{"compound": "La6Ni2Pd", "space_group": "Immm", "method": "r2SCAN meta-GGA", "energy above the ground-state hull [meV/atom]": 24, "cohesive energy [eV per atom]": 4.42, "Fermi-level density of states [per eV per atom]": 0.72, "Sommerfeld constant without mass enhancement [mJ/(mol K²)]": 15.21, "density [g/cm^3]": 6.96}